Simulation summary

r2SCAN+rVV10 gives monoclinic In3Y2PmTe6 (space group C2/m) (remark: 4f levels left out) an energy above the hull (EAH) of 26 meV atom⁻¹, a density of states at the Fermi level of 0.016 per eV per atom, an unenhanced Sommerfeld coefficient γ of 0.5 mJ/(mol K²), a mass density of 5.89 g/cm^3 and a ΔHf (incl. SOC) of -1.133 eV per atom. r2SCAN meta-GGA predicts that Ni2Ir (space group P-3m1) has an energy above the hull (EAH) of 65 meV atom⁻¹, an atomisation energy per atom of 5.43 eV per atom, a density of states at the Fermi level of 1.07 per eV per atom, an unenhanced Sommerfeld coefficient γ of 7.59 mJ/(mol K²), a mass density of 14.07 g/cm^3 and a ΔHf (incl. SOC) of 0.043 eV per atom. r2SCAN meta-GGA predicts that La5Ru2Zn (space group I4/mcm) has an energy above the hull (EAH) of 43 meV atom⁻¹, an atomisation energy per atom of 4.50 eV per atom, a density of states at the Fermi level of 1.02 per eV per atom, an unenhanced Sommerfeld coefficient γ of 19.28 mJ/(mol K²) and a mass density of 7.18 g/cm^3. r2SCAN meta-GGA predicts that orthorhombic ZnPt3Ba4 (space group Pmm2) has an energy above the hull (EAH) of 54 meV atom⁻¹, an atomisation energy per atom of 4.05 eV per atom, a density of states at the Fermi level of 0.50 per eV per atom, an unenhanced Sommerfeld coefficient γ of 9.44 mJ/(mol K²), a mass density of 8.02 g/cm^3 and a ΔHf (incl. SOC) of -0.672 eV per atom. r2SCAN meta-GGA predicts that orthorhombic CuNi2 (space group Immm) has an energy above the hull (EAH) of 60 meV atom⁻¹, an atomisation energy per atom of 4.34 eV per atom, a density of states at the Fermi level of 1.15 per eV per atom, an unenhanced Sommerfeld coefficient γ of 8.16 mJ/(mol K²) and a mass density of 9.27 g/cm^3. r2SCAN meta-GGA gives cubic Co21Mo2B6 (space group Fm-3m) an energy above the hull (EAH) of 31 meV atom⁻¹, an atomisation energy per atom of 5.22 eV per atom, a density of states at the Fermi level of 0.76 per eV per atom, an unenhanced Sommerfeld coefficient γ of 51.9 mJ/(mol K²) and a mass density of 8.81 g/cm^3. r2SCAN meta-GGA gives tetragonal Al2CuRh2CoTi2 (space group P-4m2) an energy above the hull (EAH) of 16 meV atom⁻¹, an atomisation energy per atom of 5.26 eV per atom, a density of states at the Fermi level of 0.52 per eV per atom, an unenhanced Sommerfeld coefficient γ of 9.84 mJ/(mol K²) and a mass density of 7.30 g/cm^3. r2SCAN+rVV10 gives trigonal Y3Sb2Te (space group P-3m1) an energy above the hull (EAH) of 9 meV atom⁻¹, an atomisation energy per atom of 5.02 eV per atom, a density of states at the Fermi level of 0.28 per eV per atom, an unenhanced Sommerfeld coefficient γ of 4.02 mJ/(mol K²), a mass density of 6.00 g/cm^3 and a ΔHf (incl. SOC) of -1.495 eV per atom. r2SCAN+rVV10 predicts that tetragonal InY4Se3 (space group I4/mmm) has an energy above the hull (EAH) of 0.0 meV atom⁻¹, an atomisation energy per atom of 5.22 eV per atom, a density of states at the Fermi level of 0.25 per eV per atom, an unenhanced Sommerfeld coefficient γ of 4.72 mJ/(mol K²) and a mass density of 5.82 g/cm^3. r2SCAN meta-GGA predicts that TiFe6Sn6 (space group P6/mmm) has an energy above the hull (EAH) of 76 meV atom⁻¹, an atomisation energy per atom of 4.00 eV per atom, a density of states at the Fermi level of 0.20 per eV per atom, an unenhanced Sommerfeld coefficient γ of 6.0 mJ/(mol K²), a mass density of 8.31 g/cm^3 and a ΔHf (incl. SOC) of 0.019 eV per atom. r2SCAN meta-GGA gives MgPtAuZn (space group I-4m2) an energy above the hull (EAH) of 50 meV atom⁻¹, an atomisation energy per atom of 3.64 eV per atom, a density of states at the Fermi level of 0.38 per eV per atom, an unenhanced Sommerfeld coefficient γ of 3.60 mJ/(mol K²), a mass density of 12.92 g/cm^3 and a ΔHf (incl. SOC) of -0.561 eV per atom. r2SCAN meta-GGA predicts that tetragonal Pd9Ta2Mg (space group P4/mmm) has an energy above the hull (EAH) of 15 meV atom⁻¹, an atomisation energy per atom of 5.06 eV per atom, a density of states at the Fermi level of 0.20 per eV per atom, an unenhanced Sommerfeld coefficient γ of 5.6 mJ/(mol K²), a mass density of 12.23 g/cm^3 and a ΔHf (incl. SOC) of -0.517 eV per atom. r2SCAN meta-GGA gives filled beta-Mn-type Ni2Mo3N an energy above the hull (EAH) of 0.0 meV atom⁻¹, an atomisation energy per atom of 5.44 eV per atom, a density of states at the Fermi level of 0.39 per eV per atom, an unenhanced Sommerfeld coefficient γ of 5.52 mJ/(mol K²) and a mass density of 9.65 g/cm^3. r2SCAN meta-GGA predicts that Sc2AgZn16 (space group R3m) has an energy above the hull (EAH) of 2 meV atom⁻¹, an atomisation energy per atom of 2.02 eV per atom, a density of states at the Fermi level of 0.29 per eV per atom, an unenhanced Sommerfeld coefficient γ of 13.1 mJ/(mol K²) and a mass density of 7.22 g/cm^3. r2SCAN meta-GGA gives orthorhombic RuWV6 (space group Amm2) an energy above the hull (EAH) of 16 meV atom⁻¹, an atomisation energy per atom of 5.48 eV per atom, a density of states at the Fermi level of 1.01 per eV per atom, an unenhanced Sommerfeld coefficient γ of 19.12 mJ/(mol K²), a mass density of 9.07 g/cm^3 and a ΔHf (incl. SOC) of -0.193 eV per atom. r2SCAN meta-GGA gives tetragonal Ga9AgY2 (space group P4/mmm) an energy above the hull (EAH) of 97 meV atom⁻¹, an atomisation energy per atom of 3.36 eV per atom, a density of states at the Fermi level of 0.26 per eV per atom, an unenhanced Sommerfeld coefficient γ of 7.4 mJ/(mol K²) and a mass density of 6.78 g/cm^3. r2SCAN+rVV10 gives monoclinic Pt3CoTe8 (space group C2/m) an energy above the hull (EAH) of 0.0 meV atom⁻¹, an atomisation energy per atom of 3.99 eV per atom, a density of states at the Fermi level of 0.19 per eV per atom, an unenhanced Sommerfeld coefficient γ of 5.4 mJ/(mol K²), a mass density of 9.43 g/cm^3 and a ΔHf (incl. SOC) of -0.355 eV per atom. r2SCAN+rVV10 gives rhombohedral As8Te3 (space group R-3m) an energy above the hull (EAH) of 46 meV atom⁻¹, an atomisation energy per atom of 2.87 eV per atom, a density of states at the Fermi level of 0.08 per eV per atom, an unenhanced Sommerfeld coefficient γ of 2.0 mJ/(mol K²), a mass density of 6.06 g/cm^3 and a ΔHf (incl. SOC) of 0.044 eV per atom. r2SCAN+rVV10 gives monoclinic Au2Ca3Sb2 (space group C2/m) an energy above the hull (EAH) of 59 meV atom⁻¹, an atomisation energy per atom of 3.77 eV per atom, a density of states at the Fermi level of 0.32 per eV per atom, an unenhanced Sommerfeld coefficient γ of 5.32 mJ/(mol K²), a mass density of 6.86 g/cm^3 and a ΔHf (incl. SOC) of -0.937 eV per atom. r2SCAN meta-GGA gives tetragonal Al3ZnAg4 (space group I4/mmm) an energy above the hull (EAH) of 57 meV atom⁻¹, an atomisation energy per atom of 2.96 eV per atom, a density of states at the Fermi level of 0.29 per eV per atom, an unenhanced Sommerfeld coefficient γ of 5.44 mJ/(mol K²) and a mass density of 7.43 g/cm^3. r2SCAN meta-GGA predicts that hexagonal Fe3ScGe2 (space group P6_3/mmc) has an energy above the hull (EAH) of 42 meV atom⁻¹, an atomisation energy per atom of 4.60 eV per atom, a density of states at the Fermi level of 0.60 per eV per atom, an unenhanced Sommerfeld coefficient γ of 8.40 mJ/(mol K²) and a mass density of 6.71 g/cm^3. r2SCAN+rVV10 predicts that hexagonal PtCa6Sb2 (space group P-62m) has an energy above the hull (EAH) of 47 meV atom⁻¹, an atomisation energy per atom of 3.71 eV per atom, a density of states at the Fermi level of 0.46 per eV per atom, an unenhanced Sommerfeld coefficient γ of 9.72 mJ/(mol K²), a mass density of 4.29 g/cm^3 and a ΔHf (incl. SOC) of -0.931 eV per atom. r2SCAN meta-GGA predicts that La21Mn8In7C12 (space group Fm-3m) has an energy above the hull (EAH) of 15 meV atom⁻¹, an atomisation energy per atom of 4.90 eV per atom, a density of states at the Fermi level of 0.85 per eV per atom, an unenhanced Sommerfeld coefficient γ of 96.5 mJ/(mol K²) and a mass density of 6.14 g/cm^3. r2SCAN meta-GGA predicts that tetragonal GaCuV2 (space group P4/mmm) has an energy above the hull (EAH) of 0.0 meV atom⁻¹, an atomisation energy per atom of 4.25 eV per atom, a density of states at the Fermi level of 0.43 per eV per atom, an unenhanced Sommerfeld coefficient γ of 4.00 mJ/(mol K²) and a mass density of 7.32 g/cm^3. r2SCAN meta-GGA predicts that La3Pt2Sn3 (space group Cmcm) has an energy above the hull (EAH) of 13 meV atom⁻¹, an atomisation energy per atom of 5.20 eV per atom, a density of states at the Fermi level of 0.33 per eV per atom, an unenhanced Sommerfeld coefficient γ of 6.32 mJ/(mol K²), a mass density of 9.19 g/cm^3 and a ΔHf (incl. SOC) of -1.077 eV per atom. r2SCAN meta-GGA gives tetragonal LaCaSr (space group P4/nmm) an energy above the hull (EAH) of 34 meV atom⁻¹, an atomisation energy per atom of 2.57 eV per atom, a density of states at the Fermi level of 1.12 per eV per atom, an unenhanced Sommerfeld coefficient γ of 7.92 mJ/(mol K²) and a mass density of 3.22 g/cm^3. r2SCAN meta-GGA predicts that tetragonal Np2Se5 (space group P4_2/nmc) has an energy above the hull (EAH) of 13 meV atom⁻¹, an atomisation energy per atom of 4.49 eV per atom, a density of states at the Fermi level of 0.67 per eV per atom, an unenhanced Sommerfeld coefficient γ of 11.06 mJ/(mol K²), a mass density of 8.77 g/cm^3 and a ΔHf (incl. SOC) of -1.404 eV per atom. r2SCAN meta-GGA gives orthorhombic Al4Rh2Sc5 (space group Pbam) an energy above the hull (EAH) of 31 meV atom⁻¹, an atomisation energy per atom of 4.85 eV per atom, a density of states at the Fermi level of 0.48 per eV per atom, an unenhanced Sommerfeld coefficient γ of 12.4 mJ/(mol K²) and a mass density of 4.38 g/cm^3. r2SCAN meta-GGA predicts that monoclinic Hf3Se4 (space group C2/m) has an energy above the hull (EAH) of 76 meV atom⁻¹, an atomisation energy per atom of 5.52 eV per atom, a density of states at the Fermi level of 0.44 per eV per atom, an unenhanced Sommerfeld coefficient γ of 7.28 mJ/(mol K²), a mass density of 9.20 g/cm^3 and a ΔHf (incl. SOC) of -1.347 eV per atom. r2SCAN meta-GGA predicts that cubic Pd4Ca3Si4 (space group I-43m) has an energy above the hull (EAH) of 89 meV atom⁻¹, an atomisation energy per atom of 4.50 eV per atom, a density of states at the Fermi level of 0.44 per eV per atom, an unenhanced Sommerfeld coefficient γ of 11.3 mJ/(mol K²) and a mass density of 5.11 g/cm^3. r2SCAN meta-GGA gives rhombohedral Fe8TaSc3 (space group R3m) an energy above the hull (EAH) of 0.0 meV atom⁻¹, an atomisation energy per atom of 4.94 eV per atom, a density of states at the Fermi level of 0.34 per eV per atom, an unenhanced Sommerfeld coefficient γ of 9.7 mJ/(mol K²), a mass density of 7.42 g/cm^3 and a ΔHf (incl. SOC) of -0.160 eV per atom. r2SCAN+U predicts that orthorhombic Nb2Ti5O14 (space group Cmmm) has an energy above the hull (EAH) of 7 meV atom⁻¹, a density of states at the Fermi level of 0.14 per eV per atom, an unenhanced Sommerfeld coefficient γ of 6.9 mJ/(mol K²) and a mass density of 4.69 g/cm^3.